Computed values

## AgMnS2 [C2/m], (10-1) surface, ending in S over AgMn
r2SCAN results
half the trace of the surface stress tensor (tensile positive): 1.3 N/m

## tetragonal MgIn₈ [I4/mmm, No. 139], (301)-oriented surface, MgIn₈-terminated, with MgIn₈ beneath
r2SCAN results
half the trace of the surface stress tensor (tensile positive): 0.4 N/m